Simulation summary

Within DFT-r2SCAN, Lu2ScCuO6 (P-1) is found to have a volume of the conventional unit cell (Z = 1) of 118.3 Å³. Within OFR2, ordered Ag₂ZnIn₀.₅Ga₀.₅ (No. 65) is found to have a unit-cell volume of 265.7 Å³, a number of atoms in the cell of 16 and a volume per atom of 16.61 Å³. Within DFT-PBEsol, MnCu₂SiS₄ (No. 31) is found to have a volume of the unit cell of 284.6 Å³, a number of atoms in the cell of 16 and a volume per atom of 17.79 Å³. 4H-GeC (No. 186) was studied in N12, where its unit-cell volume equals 93.41 Å³ and its number of atoms in the cell equals 8. Sr2MnReSi2 (P-4m2) was studied in DFT-HSE06, where its volume of the unit cell (6 atoms) equals 149.6 Å³ and its volume per atom equals 24.94 Å³. Within DFT-PBEsol, La2Co3AgSi4 (C222) is found to have a volume of the conventional unit cell of 329.9 Å³ and a number of atoms in the cell of 20. Within DFT-PBEsol, KLaHf2O6 (Amm2) is found to have a volume of the conventional unit cell of 272.6 Å³, a number of formula units Z of 2 and a volume per atom of 13.63 Å³. Within SevenNet-0 (machine-learned potential), spinel CuNi₂S₄ is found to have a cell volume (56 atoms) of 869.2 Å³. YbVO₄ (No. 141) was studied in DFT-PBEsol, where its volume of the unit cell (24 atoms) equals 307.9 Å³. Dy₂S₃ (No. 62) was studied in PBE+D3, where its unit cell volume (20 atoms) equals 416.6 Å³. RuAgZn2 (Fm-3m) was studied in DFT-HSE06, where its unit cell volume equals 228.7 Å³ and its number of formula units Z equals 4. Within DFT-r2SCAN, Y₃ZrCo₆Al₂ (No. 160) is found to have a volume of the conventional unit cell (hexagonal axes, Z = 3) of 554.3 Å³. PtPdAu₂ (No. 10) was studied in DFT-PBE, where its unit-cell volume equals 200.7 Å³ and its number of formula units Z equals 3. Within DFT-r2SCAN, PuMgRhIn₃ (No. 51) is found to have a conventional cell volume (Z = 2) of 265.4 Å³. Within PET-OMAD-S (machine-learned potential), MgTiCl₆ (No. 148) is found to have a volume of the conventional unit cell (hexagonal axes, 24 atoms) of 529.7 Å³. MgAl₃TiN₅ (No. 156) was studied in DFT-HSE06, where its cell volume V (Z = 1) equals 105.5 Å³. Within MACE-MPA-0 (machine-learned potential), Al6P3SbAs2 (Cm) is found to have a cell volume of 549.1 Å³ and a number of atoms in the cell of 24. Within PET-OMAD-S (machine-learned potential), Zr5TaSi4 (P4/m) is found to have a unit cell volume (10 atoms) of 177.3 Å³. Within DFT-PBEsol, L12 Ni3Ge (Pm-3m) is found to have a unit cell volume (4 atoms) of 43.80 Å³. Zn4HgO5 (I4/m) was studied in DFT-PBEsol, where its cell volume equals 214.8 Å³ and its number of formula units Z equals 2. SnBrF (P21/c) was studied in DFT-r2SCAN, where its unit cell volume equals 621.6 Å³ and its number of atoms in the cell equals 24. Within GFN1-xTB (tight binding), 4H-SiC is found to have a conventional cell volume (8 atoms) of 90.36 Å³. Within AM05, alpha-Cd₃P₂ (No. 137) is found to have a volume of the conventional unit cell (Z = 8) of 928.4 Å³. Within r²SCAN+rVV10, CaCuIn₂ (No. 63) is found to have a cell volume V (Z = 4) of 348.0 Å³.